PuGa2 intermetallic [P6/mmm, hexagonal] was studied in r2SCAN, where its colour CIELAB (L*) equals 70, its colour CIELAB (a*) equals 6, its colour CIELAB (b*) equals -3 and its colour CIELAB (C*) equals 7. Within HSE06, FFeLiNaO4P [Pnma, orthorhombic] is found to have a sizes of the largest moments within atomic spheres (Fe) of 3.47 μB.